Calculated properties

Compound  Space group  Theory  Result
Li₁₅Cu₈Si₈  R-3m, #166  r2SCAN  volume of the conventional unit cell (hexagonal axes, Z = 3) 1135 Å³
Cs₂TcO₃F₃  P3m1, #156  r2SCAN+rVV10  volume of the conventional unit cell (Z = 1) 160.1 Å³